Compound  Symmetry  experimental value  Method  Remark  Result
triclinic Ru2AgGe  P1  -  r2SCAN  -  density ρ 10.64 g cm⁻³; E_hull (compound itself excluded from the hull) 75 meV/atom; E_coh 4.90 eV atom⁻¹; DOS at the Fermi level 0.49 per eV per atom
VCr3Al2  P-3m1  -  r2SCAN  -  density ρ 5.17 g cm⁻³; E_hull (compound itself excluded from the hull) 6 meV/atom; E_coh 3.90 eV atom⁻¹; DOS at the Fermi level 0.29 per eV per atom
SrSnO  C2/m  -  r2SCAN  -  density ρ 5.19 g cm⁻³; E_hull (compound itself excluded from the hull) 62 meV/atom; E_coh 4.55 eV atom⁻¹; DOS at the Fermi level 0.08 per eV per atom
MgHgTe2  R3m  -  r2SCAN+rVV10  -  density ρ 5.86 g cm⁻³; E_hull (compound itself excluded from the hull) 11 meV/atom; E_coh 2.48 eV atom⁻¹
hexagonal CPN3  P6_3/mmc  -  r2SCAN+rVV10  -  density ρ 2.21 g cm⁻³; E_hull (compound itself excluded from the hull) 111 meV/atom; E_coh 5.28 eV atom⁻¹
rock-salt YSb  Fm-3m  density = 5.97 g/cm³ (298 K), cohesive energy = 911 kJ/mol (heats of formation)  r2SCAN  -  density ρ 5.84 g cm⁻³; E_hull (compound itself excluded from the hull) -310 meV/atom; E_coh 4.73 eV atom⁻¹; DOS at the Fermi level 0.11 per eV per atom
hexagonal GaHfN2  P6_3/mmc  -  r2SCAN  -  density ρ 7.44 g cm⁻³; E_hull (compound itself excluded from the hull) 272 meV/atom; E_coh 5.73 eV atom⁻¹
tetragonal BaZn4Sn3  P4/mmm  -  r2SCAN  -  density ρ 6.51 g cm⁻³
cubic LiBC4N4 (lithium tetracyanoborate)  P-43m  density = 1.228 g/cm³ (cubic, calculated from X-ray cell)  PBEsol  -  density ρ 1.22 g cm⁻³; E_hull (compound itself excluded from the hull) 487 meV/atom
rhombohedral Ga4Al3NAs6  R3m  -  r2SCAN  -  density ρ 4.657 g cm⁻³; average distance from each atom to its closest neighbor 2.340 Å; cell parameter a 3.897 Å; lattice constant c 66.98 Å; As-site bond length averaged over the 4 nearest neighbours 2.422 Å
amorphous Al50La30Y13Ti7 oxide  -  -  r2SCAN+rVV10  a learned potential made the glass  density ρ 4.61 g cm⁻³
glassy Al0.36Na0.31Si0.17Zr0.16O1.355  -  -  r2SCAN+rVV10  a learned potential made the glass  density ρ 3.09 g cm⁻³
glassy Ge0.33Sb0.2Se0.47  -  -  r2SCAN+rVV10  a learned potential made the glass  density ρ 5.07 g cm⁻³
tetragonal Sr2VMoO6  I4/mmm  -  r2SCAN+U  -  density ρ 5.68 g cm⁻³
hexagonal Zr7Ge2C6  P6_3/mmc  -  r2SCAN  -  density ρ 6.49 g cm⁻³; E_hull (compound itself excluded from the hull) 41 meV/atom; E_coh 7.10 eV atom⁻¹; DOS at the Fermi level 0.17 per eV per atom
In2Al2AsBi3  R3m  -  r2SCAN  -  density ρ 6.250 g cm⁻³; average distance from each atom to its closest neighbor 2.689 Å; cell parameter a 4.524 Å; lattice constant c 44.30 Å; Bi-site bond length averaged over the 4 nearest neighbours 2.808 Å
rhombohedral YMg3N3  R-3m  -  r2SCAN  -  density ρ 3.68 g cm⁻³; E_hull (compound itself excluded from the hull) 48 meV/atom; E_coh 4.54 eV atom⁻¹
Sr2TaWO6  Fm-3m  -  r2SCAN+U  -  density ρ 7.95 g cm⁻³
amorphous Ge29S64Te7  -  -  r2SCAN+rVV10  a learned potential made the glass  density ρ 2.91 g cm⁻³
trigonal MgCr2ZrTe5  P3m1  -  r2SCAN+rVV10  -  density ρ 5.97 g cm⁻³; E_hull (compound itself excluded from the hull) 35 meV/atom; E_coh 3.81 eV atom⁻¹
hexagonal Ce2Mn3Cu9As7  P-6  -  r2SCAN  -  density ρ 7.55 g cm⁻³; E_hull (compound itself excluded from the hull) 26 meV/atom; E_coh 3.93 eV atom⁻¹; DOS at the Fermi level 0.06 per eV per atom
triclinic RbNa7(C2O4)4  P1  -  r2SCAN+rVV10  -  density ρ 2.60 g cm⁻³; E_coh 5.29 eV atom⁻¹
triclinic Ba4Si2SeS7  P1  -  r2SCAN  -  density ρ 3.885 g cm⁻³; average distance from each atom to its closest neighbor 2.428 Å; cell parameter a 6.680 Å; b lattice parameter 6.844 Å; lattice constant c 8.985 Å; mean nearest-neighbor distance d_NN(Se) 2.263 Å
tetragonal Sc2PdAl  P4/mmm  -  r2SCAN  -  density ρ 4.97 g cm⁻³; E_hull (compound itself excluded from the hull) 15 meV/atom; DOS at the Fermi level 0.41 per eV per atom
orthorhombic Co7Si  Fmm2  -  r2SCAN  -  density ρ 8.61 g cm⁻³; E_coh 4.77 eV atom⁻¹; DOS at the Fermi level 0.88 per eV per atom
rhombohedral Ge2Se3  R-3m  -  r2SCAN  -  density ρ 5.53 g cm⁻³; E_hull (compound itself excluded from the hull) 109 meV/atom; E_coh 3.24 eV atom⁻¹; DOS at the Fermi level 0.47 per eV per atom
triclinic Ag2HgGeTeS3  P1  -  r2SCAN+rVV10  -  density ρ 6.08 g cm⁻³; E_coh 3.06 eV atom⁻¹
monoclinic CuCdAlTe3  Cc  -  r2SCAN  -  density ρ 5.44 g cm⁻³; E_hull (compound itself excluded from the hull) 18 meV/atom; E_coh 3.02 eV atom⁻¹
orthorhombic SiAs2Se4  Pccm  -  rev-vdW-DF2  -  density ρ 4.39 g cm⁻³; E_hull (compound itself excluded from the hull) 160 meV/atom; DOS at the Fermi level 0.38 per eV per atom
Ga4Bi3Sb  I-42m  -  r2SCAN  -  density ρ 6.84 g cm⁻³; E_hull (compound itself excluded from the hull) 3 meV/atom; E_coh 2.67 eV atom⁻¹; DOS at the Fermi level 0.02 per eV per atom
rhombohedral Mn3PtO8  R-3m  -  r2SCAN+U+rVV10  -  density ρ 6.24 g cm⁻³; E_hull (compound itself excluded from the hull) 98 meV/atom
orthorhombic ScInS3  Fddd  -  r2SCAN  -  density ρ 3.79 g cm⁻³; E_hull (compound itself excluded from the hull) 63 meV/atom; E_coh 4.48 eV atom⁻¹